{"formula": "Ti2AlO", "sg": "P6_3/mmc", "xc": "PBEsol+DMFT", "electronic specific heat coefficient [mJ/(mol K²)]": 7.104}
{"formula": "VNi4S4", "sg": "I-42m", "xc": "PBEsol+DMFT", "electronic specific heat coefficient [mJ/(mol K²)]": 56.043}
{"formula": "Sc2NiZn", "sg": "P4/mmm", "xc": "PBEsol+DMFT", "electronic specific heat coefficient [mJ/(mol K²)]": 6.228}
{"formula": "Zr2Ti2PbAs", "sg": "I4mm", "xc": "PBEsol+DMFT", "electronic specific heat coefficient [mJ/(mol K²)]": 14.232}
{"formula": "MnCoN2", "sg": "P-4m2", "case": "1 + 1 superlattice", "xc": "PBEsol+DMFT", "electronic specific heat coefficient [mJ/(mol K²)]": 13.060}
{"formula": "Ca3SnNb2O9", "sg": "P-3m1", "xc": "PBEsol+DMFT", "electronic specific heat coefficient [mJ/(mol K²)]": 16.54}
{"formula": "VCr3", "sg": "Immm", "xc": "PBEsol+DMFT", "electronic specific heat coefficient [mJ/(mol K²)]": 6.104}
{"formula": "MoGeO2", "sg": "R-3m", "xc": "PBEsol+DMFT", "electronic specific heat coefficient [mJ/(mol K²)]": 3.296}
{"formula": "YMoC2", "sg": "P6_3/mmc", "case": "on the lattice of ScMoC2", "xc": "PBEsol+DMFT", "electronic specific heat coefficient [mJ/(mol K²)]": 3.664}
{"formula": "ordered Ti1.5Hf0.5Cu", "sg": "P4/mmm", "case": "on the lattice of Sc3HfCu2", "xc": "PBEsol+DMFT", "electronic specific heat coefficient [mJ/(mol K²)]": 25.950}
{"formula": "Ba2NiO4", "sg": "I4/mmm", "case": "(001) surface, 6.4 Å film", "xc": "PBEsol+DMFT", "electronic specific heat coefficient [mJ/(mol K²)]": 6.979}
{"formula": "Hf2VS3Te3", "sg": "P3m1", "case": "on the lattice of Hf2NbS3Te3", "xc": "PBEsol+DMFT", "electronic specific heat coefficient [mJ/(mol K²)]": 56.646}
{"formula": "Mn3Pt", "sg": "Pm-3m", "xc": "PBEsol+DMFT", "electronic specific heat coefficient [mJ/(mol K²)]": 53.96}
{"formula": "Ta3TiC2", "sg": "P-3m1", "xc": "PBEsol+DMFT", "electronic specific heat coefficient [mJ/(mol K²)]": 8.670}
{"formula": "Cr5Ir", "sg": "P4/mmm", "case": "-3% biaxial strain in the (100) plane, other dimensions held", "xc": "PBEsol+DMFT", "electronic specific heat coefficient [mJ/(mol K²)]": 23.466}
{"formula": "CrV2WN4", "sg": "P-6m2", "case": "+1.5% uniaxial strain along [0001]", "xc": "PBEsol+DMFT", "electronic specific heat coefficient [mJ/(mol K²)]": 17.512}
{"formula": "hcp elemental rhodium (Rh)", "xc": "PBEsol+DMFT", "electronic specific heat coefficient [mJ/(mol K²)]": 4.731, "experimental value": "Rh (fcc, Fm-3m): Sommerfeld coefficient = 4.9 mJ/(mol K²)"}
{"formula": "Mg4Rh2Ag3", "sg": "P-3m1", "case": "(10-10)-oriented surface, 7.7 Å film", "xc": "PBEsol+DMFT", "electronic specific heat coefficient [mJ/(mol K²)]": 8.415}
{"formula": "Pt3NiTe8", "sg": "R-3m", "xc": "PBEsol+DMFT", "electronic specific heat coefficient [mJ/(mol K²)]": 11.59}
{"formula": "TiCu3", "sg": "Pm-3m", "xc": "PBEsol+DMFT", "electronic specific heat coefficient [mJ/(mol K²)]": 24.536}
{"formula": "TiS", "sg": "P63/mmc", "case": "-2.4% biaxial strain in the (10-10) plane", "xc": "PBEsol+DMFT", "electronic specific heat coefficient [mJ/(mol K²)]": 4.048}
{"formula": "Mn4Al3", "sg": "I4/mmm", "xc": "PBEsol+DMFT", "electronic specific heat coefficient [mJ/(mol K²)]": 22.561}
{"formula": "VWS4", "sg": "C2/m", "xc": "PBEsol+DMFT", "electronic specific heat coefficient [mJ/(mol K²)]": 8.220}
{"formula": "VRu3", "case": "thin (111)-oriented layer, about 9 Å thick, with Zn for the outermost Ru", "xc": "PBEsol+DMFT", "electronic specific heat coefficient [mJ/(mol K²)]": 10.028}
{"formula": "B19 TiAu", "sg": "Pmma", "case": "(100) surface, 9.2 Å film", "xc": "PBEsol+DMFT", "electronic specific heat coefficient [mJ/(mol K²)]": 15.958}
{"formula": "Mn2FeCoC4", "sg": "I-4", "case": "-3.6% uniaxial strain along [001], other dimensions held", "xc": "PBEsol+DMFT", "electronic specific heat coefficient [mJ/(mol K²)]": 26.304}
{"formula": "CoCu", "sg": "R-3m", "case": "(11-20)-oriented surface, 5.0 Å film", "xc": "PBEsol+DMFT", "electronic specific heat coefficient [mJ/(mol K²)]": 39.52}
{"formula": "Ba2TiTaO6", "sg": "P4/mmm", "xc": "PBEsol+DMFT", "electronic specific heat coefficient [mJ/(mol K²)]": 8.17}
{"formula": "YMoGe", "sg": "P4/nmm", "xc": "PBEsol+DMFT", "electronic specific heat coefficient [mJ/(mol K²)]": 7.329}
{"formula": "Ti2WB2", "sg": "P4/mbm", "xc": "PBEsol+DMFT", "electronic specific heat coefficient [mJ/(mol K²)]": 5.605}
{"formula": "Ti4Pt", "sg": "R-3m", "xc": "PBEsol+DMFT", "electronic specific heat coefficient [mJ/(mol K²)]": 19.150}
{"formula": "Co4PdAl5", "sg": "P4/mmm", "xc": "PBEsol+DMFT", "electronic specific heat coefficient [mJ/(mol K²)]": 9.26}